Calculated properties

Compound & Space group & Method & Remark & Magnetic moment per formula unit [μB] \\
\hline
Al2CO & Pna21 & r2SCAN & - & 0.00 \\
LaTaON2 & Pna2_1 & r2SCAN & - & 0.00 \\
Co2V2O7 & C2/m & PBE & - & 0.00 \\
CsMnSb & P4/nmm & vdW-DF-C09 & - & 0.00 \\
Cu6Ni2O7 & Fm-3m & r2SCAN & - & 3.49 \\
Y4Pt9Al24 & P-1 & r2SCAN & - & 0.00 \\
MoMnIr6 & P-6m2 & HSE06 & not the ground state & 3.21 \\
Li2Co12P7 & P-6 & r2SCAN & - & 0.00 \\
ScNi5 & P6/mmm & r²SCAN+rVV10 & - & 1.85 \\
Pb2RuTaO6 & P4/mmm & r2SCAN & another spin order may be lower & 1.01 \\
CdZn2Se3 & Cc & r2SCAN & - & 0.00 \\
La2NiO2 & I4/mmm & r2SCAN & doubtful: the cell's symmetry or starting geometry may have kept it from a lower structure; another spin order may be lower & 1.06 \\
Na4Ni3ZnF12 & Im-3m & r2SCAN & another spin order may be lower & 2.02 \\
2H-CdI2 & P-3m1 & r²SCAN+D4 & - & 0.00 \\
ilmenite NaBiO3 & - & PBE & - & 0.00 \\
Ba2AgSi & Amm2 & r2SCAN & - & 0.7 \\
AcCuF6 & R-3m & PBEsol+SOC & not the ground state & 2.00 \\
Pd2PtAs6 & P2_1/c & r²SCAN+rVV10 & - & 0.00 \\
La3NiSi3 & Imm2 & r2SCAN & - & 0.58 \\
Mn2SeTe & Pmmn & LAK & not the ground state & 9.99 \\
CuFeS2 & Pna21 & r2SCAN & - & 0.00 \\
SrCu4As2 & R-3m & PBE & - & 0.00 \\
NaTlMoCl6 & P-31c & r²SCAN+U+rVV10 & - & 0.00 \\
NaBa2Fe3O7 & R3 & r2SCAN & - & 0.00 \\